First-principles data

Q: What does r2SCAN give for NbPd5Al4 (P4/mmm)?
A: The nearest-neighbour Pd–Al distance is 2.59 Å and the nearest-neighbour Nb–Pd distance is 2.89 Å.

Task: estimate the r2SCAN result for Ca2AuZn3Ge4 (No. 115).
Answer: volume 19.4 Å³/atom